- orthorhombic CsO2Cl (space group No. 63), +3% (100) biaxial strain: PBEsol average electron effective mass 0.86 m_0
- monoclinic Na2CaRuCl8 (space group No. 10): r2SCAN+rVV10 average electron effective mass 13.00 m_0
- tetragonal calcium titanate perovskite, uniaxially strained by +2.4% along [100]: r2SCAN (remark: doubtful) average electron effective mass 0.90 m_0
- monoclinic Na2Cu2ZrO4 (space group No. 12): r2SCAN average electron effective mass 0.68 m_0
- double perovskite Sr2CrOsO6 (space group No. 148): r2SCAN+U average electron effective mass 2.20 m_0
- Tl2PdCl6 (space group Fm-3m): r2SCAN+rVV10 average electron effective mass 0.64 m_0
- rhombohedral YIn3GaN5 (space group No. 160): SOGGA (remark: doubtful: the gap is so narrow that the bands may be inverted) average electron effective mass 0.07 m_0
- orthorhombic lanthanum indate, +1.2% (001) biaxial strain: PBEsol average electron effective mass 0.47 m_0
- BaTeSe (space group C2): r2SCAN+rVV10 average electron effective mass 0.21 m_0
- Pb3MgSe4 (space group I4/mmm): PBEsol (remark: doubtful: the gap is so narrow that the bands may be inverted) average electron effective mass 0.12 m_0
- monoclinic CsTlOsCl6 (space group No. 5): r2SCAN+rVV10 average electron effective mass 25.00 m_0
- monoclinic Pb2ReO5 (space group No. 13): r2SCAN average electron effective mass 2.40 m_0
- orthorhombic NH4PH2Se2 (space group No. 67): r2SCAN+rVV10 average electron effective mass 0.39 m_0
- monoclinic Li2CdSiSe2Te2 (space group No. 5): HSE06 average electron effective mass 0.19 m_0
- rhombohedral RaMg(CO3)2 (space group No. 166): r2SCAN average electron effective mass 0.95 m_0
- tetragonal YInP2O8 (space group No. 119): PBEsol average electron effective mass 0.50 m_0
- rhombohedral SrNiF6 (space group No. 148): PBEsol average electron effective mass 3.87 m_0
- cubic Cs2MgPbCl6 (space group No. 225): r2SCAN average electron effective mass 0.49 m_0
- Li5MnN4 (space group Pmmn): r2SCAN average electron effective mass 1.80 m_0
- rhombohedral SrNb2O3(PO4)2 (space group No. 166): r2SCAN average electron effective mass 1.00 m_0
- cubic Fr2AgBiBr6 (space group No. 225): r2SCAN+rVV10 average electron effective mass 0.30 m_0
- tetragonal CoGaAlO4 (space group No. 91): r2SCAN+U average electron effective mass 0.40 m_0
- triclinic C11H11N9O3 (space group No. 2): r2SCAN+rVV10 average electron effective mass 5.60 m_0
- monoclinic strontium scandate (space group No. 12): LDA average electron effective mass 1.74 m_0
- orthorhombic BiZn2O2(PO4) (space group No. 62): r2SCAN average electron effective mass 0.91 m_0
- monoclinic RbLuGeSe3 (space group No. 11): r2SCAN+rVV10 average electron effective mass 0.41 m_0
- orthorhombic MgCdZn3Te5 (space group No. 44): HLE17 average electron effective mass 0.15 m_0
- Tm5As2O10Cl (space group C2/m): r2SCAN average electron effective mass 1.60 m_0
- cubic Ca3GeO5 (space group No. 215), -1% (001) biaxial strain: r2SCAN average electron effective mass 0.43 m_0
- PbV6O11 (space group Cc): r2SCAN+U average electron effective mass 13.00 m_0
- cubic Cs2NpI6 (space group No. 225): MS-PBEl (remark: doubtful) average electron effective mass 3.21 m_0
- monoclinic KSO2Cl (space group No. 4): r2SCAN average electron effective mass 7.00 m_0